Calculated properties

r2SCAN+U predicts that Ni2FeO2(BO3) ludwigite has a total moment μ_tot of 3.00 μB per formula unit. r2SCAN gives Co2Pt2Rh3 (R3m, rhombohedral) (remark: another spin order may be lower) a total moment μ_tot of 5.46 μB per formula unit.